## ZrPdAuIn in F$\bar{4}$3m
r2SCAN results
elastic stiffness constant C$_{44}$: 63.03 GPa
polycrystalline Poisson's ratio ν (Hill average): 0.409

## Ca$_2$FeO$_2$F$_2$ in I4/mmm
PBEsol results
remark: doubtful
elastic stiffness constant C$_{44}$: 41.61 GPa
polycrystalline Poisson's ratio ν (Hill average): 0.247
longitudinal sound speed in the polycrystalline material: 6.606 km s⁻¹
polycrystalline shear wave velocity: 3.829 km s⁻¹
Debye temperature from elastic constants: 549.5 K

## ScCrIr$_6$ in P4/mmm
SevenNet-l3i5 (machine-learned potential) results
elastic stiffness constant C$_{44}$: 180.9 GPa
polycrystalline Poisson's ratio ν (Hill average): 0.318
longitudinal sound speed in the polycrystalline material: 5.245 km s⁻¹
polycrystalline shear wave velocity: 2.711 km s⁻¹
Debye temperature from elastic constants: 369.6 K

## PtNi6Au in P4/mmm
PET-OMat-S (machine-learned potential) results
elastic stiffness constant C$_{44}$: 103.8 GPa
polycrystalline Poisson's ratio ν (Hill average): 0.326
longitudinal sound speed in the polycrystalline material: 4.915 km s⁻¹
polycrystalline shear wave velocity: 2.496 km s⁻¹
Debye temperature from elastic constants: 360.4 K

## ZrNbMoP$_3$ in R3
PBEsol results
elastic stiffness constant C$_{44}$: 182.2 GPa
polycrystalline Poisson's ratio ν (Hill average): 0.241
longitudinal sound speed in the polycrystalline material: 7.267 km s⁻¹
polycrystalline shear wave velocity: 4.246 km s⁻¹
Debye temperature from elastic constants: 558.4 K

## SrCo$_2$Ga$_2$ in I4/mmm
HSE06 results
elastic stiffness constant C$_{44}$: 33.41 GPa
polycrystalline Poisson's ratio ν (Hill average): 0.194
longitudinal sound speed in the polycrystalline material: 4.300 km s⁻¹
polycrystalline shear wave velocity: 2.649 km s⁻¹
Debye temperature from elastic constants: 332.0 K

## Ru$_2$CoAl$_2$ in I4/mmm
PET-OMat-S (machine-learned potential) results
elastic stiffness constant C$_{44}$: 118.9 GPa
polycrystalline Poisson's ratio ν (Hill average): 0.302
longitudinal sound speed in the polycrystalline material: 5.988 km s⁻¹
polycrystalline shear wave velocity: 3.191 km s⁻¹
Debye temperature from elastic constants: 446.1 K

## SrAg$_2$P$_4$ in I4/mmm
PET-MAD-S 1.6 (machine-learned potential) results
elastic stiffness constant C$_{44}$: 15.19 GPa
polycrystalline Poisson's ratio ν (Hill average): 0.341
longitudinal sound speed in the polycrystalline material: 4.412 km s⁻¹
polycrystalline shear wave velocity: 2.169 km s⁻¹
Debye temperature from elastic constants: 258.7 K